Simulation summary

monoclinic Y2VO5 (C2/c, No. 15), calculated at 600 K by r2SCAN+U -> constant-volume heat capacity 2.74 MJ/(m³ K)
LiLa(CO3)2 (C2/c), at 300 K by DFT (r2SCAN) -> constant-volume heat capacity 2.27 MJ/(m³ K)